First-principles data

TmSeF (Pnma); r2SCAN shifted to the HSE06 gap; refractive index at 589 nm (along a) 2.42; refractive index at 589 nm (along b) 2.17; refractive index at 589 nm (along c) 2.22
barium zinc oxysulfide (Cmcm, orthorhombic); r2SCAN shifted to the HSE06 gap; refractive index at 589 nm (along a) 2.30; refractive index at 589 nm (along b) 2.20; refractive index at 589 nm (along c) 2.12
antimony telluride (C2/m, monoclinic); r2SCAN shifted to the HSE06 gap+SOC; refractive index at 589 nm (along b) 4.70; refractive index at 589 nm (at 28° from a) 3.27; refractive index at 589 nm (at 33° from c) 5.96 [observed: Sb2Te3 (trigonal, R-3m): refractive index = 9]
Ga4O8PbSr (Imm2, orthorhombic); r2SCAN shifted to the HSE06 gap+SOC; refractive index at 589 nm (along a) 1.95; refractive index at 589 nm (along b) 1.98; refractive index at 589 nm (along c) 1.94
S3SnSr (Pnma, orthorhombic); r2SCAN shifted to the HSE06 gap; refractive index at 589 nm (along a) 3.22; refractive index at 589 nm (along b) 3.00; refractive index at 589 nm (along c) 2.77
F9K3Na2Ti (P-3m1, trigonal); r2SCAN shifted to the HSE06 gap; refractive index at 589 nm (across c) 1.45; refractive index at 589 nm (along c) 1.46
RbNa2Pu2O7 (Cmcm); r2SCAN shifted to the HSE06 gap; refractive index at 589 nm (along a) 2.66; refractive index at 589 nm (along b) 2.17; refractive index at 589 nm (along c) 2.50
Cl6Li2Re (R-3, rhombohedral); r2SCAN+rVV10 shifted to the HSE06 gap; refractive index at 589 nm (across c) 1.99; refractive index at 589 nm (along c) 1.96
CaSeO3 (P21/c); r2SCAN+rVV10 shifted to the HSE06 gap; refractive index at 589 nm (nearly perpendicular to the bc plane) 1.69; refractive index at 589 nm (along b) 1.77; refractive index at 589 nm (at 9° from c) 1.82
SrNi(SO4)2 (R-3); r2SCAN+U shifted to the HSE06 gap; refractive index at 589 nm (across c) 1.72; refractive index at 589 nm (along c) 1.70
C14H15NOS (Pc, monoclinic); r2SCAN+rVV10 shifted to the HSE06 gap; refractive index at 589 nm (at 5° from c) 1.71; refractive index at 589 nm (along b) 1.83; refractive index at 589 nm (nearly perpendicular to the bc plane) 1.97
AcCs3Se6Sm2 (C2/m, monoclinic); r2SCAN+rVV10 shifted to the HSE06 gap; refractive index at 589 nm (perpendicular to the ab plane) 2.31; refractive index at 589 nm (along b) 2.41; refractive index at 589 nm (along a) 2.42